First-principles data

- tetragonal strontium magnesium tungstate (100) surface [I4/m], terminated by O over O, from the bulk band edges: r²SCAN E_vac − E_VBM 6.6 eV
- Ca4SiN4 [P21/c], (001) surface, ending in Ca over N, from the bulk band edges: r²SCAN E_vac − E_VBM 2.0 eV
- orthorhombic zirconium tungsten phosphate (010) surface, terminated by 2 O over 2 O (out of WO2), W (out of WO2) and 2 P, from the bulk band edges: r²SCAN E_vac − E_VBM 10.3 eV
- monoclinic InSe2 (100) surface [P2_1/c]: r2SCAN+rVV10 E_vac − E_VBM 6.0 eV
- α-manganese molybdate (001) surface [C2/m], terminated by 2 O over Mn, from the bulk band edges: r2SCAN+U E_vac − E_VBM 6.4 eV
- monoclinic barium hexathiohypodiphosphate (100) surface [P2_1/c], terminated by S over S and Ba, from the bulk band edges: HSE E_vac − E_VBM 6.2 eV
- Y2SnTe4 [C2/m], (40-1) surface, ending in half a plane of Sn over Te, from the bulk band edges: HSE E_vac − E_VBM 4.7 eV
- CuP15 [P21/c], (011) surface: r²SCAN E_vac − E_VBM 5.5 eV
- orthorhombic BiBrMnSe2 (010) surface [Pnma], 8.0 Å thick film: r²SCAN (remark: not the ground state) E_vac − E_VBM 5.4 eV
- C14H14Cl2N4Zn [P21], (10-1) surface, ending in H over H, from the bulk band edges: r2SCAN+rVV10 E_vac − E_VBM 6.3 eV
- cubic CuO6Sr2V (210) surface [Fm-3m]: r²SCAN E_vac − E_VBM 5.5 eV